We ran DFT (LDA) on NbPtSi [Pnma] and found that its unit-cell volume is 176.4 Å³ and its number of formula units Z is 4.